Computed values

Crystal; Space group; Case; Method; Remark; Result
RbSb2; C2/m, no. 12; holes in the valence band; HSE06 + spin-orbit coupling; -; "(PF/τ)_max (300 K) 3.6 ×10¹⁰ W/(m K² s); (PF/τ)_max (600 K) 9.7 ×10¹⁰ W/(m K² s); (PF/τ)_max (900 K) 16 ×10¹⁰ W/(m K² s)"
In2AlP3; I-4m2, no. 119; at a temperature of 600 K; r²SCAN; -; "lattice thermal conductivity 14 W/mK; lattice thermal conductivity without isotope scattering 14 W/mK; κ_lat (grain size 100 nm) 5.9 W/mK; thermal diffusivity due to phonons 8.5 mm²/s; C_V 1.68 MJ/(m³ K); anharmonic linewidth/frequency (heat-capacity-weighted, %) 1.2"
CaRhB4; Cmmm, no. 65; -; r²SCAN; -; "Rh 4d electron count per atom (filled states) 8.0; occupied Rh 4d band centre relative to E_F -3.66 eV; B 2p electron count per atom (filled states) 2.6; occupied B 2p band centre relative to E_F -4.26 eV"
Zn6ZrO8; Fm-3m, no. 225; -; MACE-MPA-0 (machine-learned potential); -; lowest zone-center optical phonon frequency (negative if imaginary) 52.24 cm^-1
amorphous Al33Si31Hf24Mg12 oxide; -; -; r2SCAN+rVV10; a learned potential made the glass; "mass density ρ_m 4.617 g/cc; Young's modulus 110.434 GPa; mean coordination of the cations 4.772; average bond distance 1.875 Å; formation energy per atom -3.230 eV per atom"
Fr2Fe3F8; C2/m, no. 12; -; r2SCAN+U; -; "DOS effective mass m_d* of the conduction band 0.29 mₑ; effective density of states in the conduction band at 300 K 3.9e+18 per cm³; energy separation to the next conduction band of the same spin 2.17 eV; separation between the spin-up and spin-down conduction band minima 0.20 eV; effective hole mass for density of states calculations 26 mₑ; effective valence band density of states (300 K) 3.4e+21 per cm³"
Ag3AsS4; Pmn21; -; r²SCAN; -; "closest As–S contact distance 2.19 Å; closest Ag–S contact distance 2.51 Å"
AuSc2GaO5; P-6m2, no. 187; -; r²SCAN; -; formation energy from the elements -2.72 eV per atom
tetragonal Sm2O2Te (101) on a cubic Si (100) substrate, fit 3; -; -; r2SCAN+rVV10; -; "W_sep 0.906 J m⁻²; shortest nearest-neighbour distance across the interface 1.70 Å; interfacial dipole -2.59 eV"
Sc2MoRh9; P4/mmm, no. 123; -; r²SCAN; -; resistivity–mean free path product along the worst axis 11.8 ×10⁻¹⁶ Ω m²
CoAu5In2; Pmm2; -; GGA-PBEsol; -; formation energy from the elements -0.02 eV per atom
junction between CaZrO3 and KNbO3 grown on KNbO3(001); -; -; a dielectric-dependent hybrid + spin-orbit coupling; -; "ΔE_v (CaZrO3 relative to KNbO3) -0.516 eV; computed energy gap of CaZrO3 6.171 eV; computed energy gap of KNbO3 2.889 eV"
Ca2Pd4Sn3Bi; P-4m2; -; r²SCAN; -; "width of the hyperbolic frequency range 0.00 eV; average interband ε₂ between 800 and 2500 nm 40"
4H-AlN; -; P_N center, 2a site (0, 0, 0.31), most favorable growth conditions for the defect; r2SCAN with HSE06 band edges; -; "ΔE_f(q = +4) with the Fermi energy at the VBM 1.14 eV; ΔE_f(q = +3) with the Fermi energy at the VBM 0.89 eV; ΔE_f(q = +2) with the Fermi energy at the VBM 1.02 eV; ΔE_f(q = +1) with the Fermi energy at the VBM 1.53 eV; ΔE_f(q = 0) with the Fermi energy at the VBM 2.71 eV; ΔE_f(q = -1) with the Fermi energy at the VBM 8.39 eV"
AgTaF6; R-3, no. 148; holes in the valence band; HSE06 + spin-orbit coupling; The holes are so heavy that they may hop rather than move in bands, which the calculation assumes; "(PF/τ)_max (300 K) 19 ×10¹⁰ W/(m K² s); (PF/τ)_max (600 K) 16 ×10¹⁰ W/(m K² s); (PF/τ)_max (900 K) 13 ×10¹⁰ W/(m K² s)"
Cu3Ag; P4/mmm, no. 123; dilute-limit Si incorporation; r²SCAN; "it replaces Cu; with a chemical potential of 0.0 eV for the replaced atom"; solution energy referenced to the solute's elemental chemical potential -0.36 eV